DFT results

Pb0.75Ni0.25S [Fm-3m], random alloy by r2SCAN+rVV10 (remark: The cell didn't keep the structure that is given, since its atoms lie 0.40 Å (rms) from their sites, so its values are those of a distorted form) -> enthalpy of mixing 118.0 meV atom⁻¹, mixing enthalpy interaction parameter 1.259 eV per shared site, density 7.01 g cm⁻³, excess volume relative to Vegard's law 6.0 %